Simulation summary

Crystal; Space group; Method; Remark; Result; observed
Ba2SnTe2S2; P21/m; r2SCAN+rVV10; -; "constant-volume heat capacity at 50 K 86.8 J/(mol K); constant-volume heat capacity at 100 K 130.9 J/(mol K); constant-volume heat capacity at 200 K 158.9 J/(mol K); constant-volume heat capacity at 298 K 166.6 J/(mol K); constant-volume heat capacity at 600 K 172.9 J/(mol K); constant-volume heat capacity at 1000 K 173.6 J/(mol K)"; -
AgGa5Se8; No. 5; r2SCAN; -; "S_vib(50 K) 77 J/(mol K); S_vib(100 K) 200 J/(mol K); S_vib(200 K) 392 J/(mol K); S_vib(298 K) 521 J/(mol K); S_vib(600 K) 757 J/(mol K); S_vib(1000 K) 934 J/(mol K)"; -
ordered YTe0.2S0.8; No. 12; r2SCAN; -; "energy above the hull (EAH) 59 meV per atom; cohesive energy Ec 5.55 eV atom⁻¹; total density of states (TDOS) at EF 0.46 per eV per atom; γ_band 2.14 mJ/(mol K²); mass density 5.13 g/cm3; heat of formation with spin-orbit effects included -2.075 eV atom⁻¹"; -
a-Fe56Hf18Ta10Si16; -; r2SCAN; a learned potential made the glass; "S_vib(300 K) 3.88 k_B per atom; zero-point energy 35.1 meV per atom"; -
La2P3Pd4Zn; No. 115; r2SCAN; -; "energy above the hull (EAH) 91 meV per atom; cohesive energy Ec 4.61 eV atom⁻¹; total density of states (TDOS) at EF 0.46 per eV per atom; γ_band 10.8 mJ/(mol K²); mass density 7.91 g/cm3"; -
Al3CuSn2Y3; No. 189; r2SCAN; -; "energy above the hull (EAH) 30 meV per atom; cohesive energy Ec 4.35 eV atom⁻¹; total density of states (TDOS) at EF 0.37 per eV per atom; γ_band 7.92 mJ/(mol K²); mass density 5.49 g/cm3; heat of formation with spin-orbit effects included -0.621 eV atom⁻¹"; -
GeInPt; No. 129; r2SCAN; -; "energy above the hull (EAH) 24 meV per atom; cohesive energy Ec 4.44 eV atom⁻¹; total density of states (TDOS) at EF 0.33 per eV per atom; γ_band 2.31 mJ/(mol K²); mass density 10.62 g/cm3; heat of formation with spin-orbit effects included -0.436 eV atom⁻¹"; -
Ba2Ga2Mg; No. 12; r2SCAN; -; "energy above the hull (EAH) 39 meV per atom; cohesive energy Ec 2.67 eV atom⁻¹; total density of states (TDOS) at EF 0.67 per eV per atom; γ_band 7.90 mJ/(mol K²); mass density 4.59 g/cm3"; -
GaGe4Ru5; No. 123; r2SCAN; -; "energy above the hull (EAH) 22 meV per atom; cohesive energy Ec 5.25 eV atom⁻¹; total density of states (TDOS) at EF 0.22 per eV per atom; γ_band 5.2 mJ/(mol K²); mass density 10.6 g/cm3"; -
GeMnRuTi; No. 119; r2SCAN; -; "energy above the hull (EAH) 150 meV per atom; cohesive energy Ec 4.97 eV atom⁻¹; total density of states (TDOS) at EF 0.29 per eV per atom; γ_band 2.76 mJ/(mol K²); mass density 8.18 g/cm3"; -
BeSO4 (beryllium sulfate); No. 82; r2SCAN; -; "S_vib(50 K) 4.8 J/(mol K); S_vib(100 K) 17.4 J/(mol K); S_vib(200 K) 47.4 J/(mol K); S_vib(298 K) 75.6 J/(mol K); S_vib(600 K) 148.2 J/(mol K); S_vib(1000 K) 215.4 J/(mol K)"; standard entropy 77.9 J/(mol K) (298.15 K)
AgTi4Zn; No. 123; PBEsol+DMFT; -; γel 12.024 mJ/(mol K²); -